Computed values

With r²SCAN with HSE06 band edges, we obtain for Sn on the Zn site (Sn$_{\mathrm{Zn}}$) in ZnSn$_{2}$O$_{5}$ (Cmcm) (remark: further charges may be stable) a (2+/1+) charge transition level above the VBM of 2.65 eV, a (2+/1+) charge transition level below the CBM of 0.09 eV, a (1+/0) charge transition level above the VBM of 2.72 eV and a (1+/0) charge transition level below the CBM of 0.02 eV.
Calculations on negative charge carriers (e⁻) in bismuth tantalate (BiTaO$_{4}$) (Pnc2) with HSE06 + spin-orbit coupling yield a thermopower at 600 K for a doping level of 1e+18 cm⁻³ of -728 μV K⁻¹, a thermopower at 600 K for a doping level of 1e+19 cm⁻³ of -529 μV K⁻¹, a thermopower at 600 K for a doping level of 1e+20 cm⁻³ of -332 μV K⁻¹ and a thermopower at 600 K for a doping level of 1e+21 cm⁻³ of -145 μV K⁻¹.
With HSE06+D3(BJ), we obtain for C$_{12}$H$_{12}$O$_{4}$ (C2/m) (external pressure of 3 GPa) a calculated minimum direct band gap of 5.883 eV.
Calculations on ZrSnO$_{4}$ (Pmmn) (superlattice with 2/2 periodicity) with DFT (PBEsol) yield a calculated energy gap of 1.87 eV.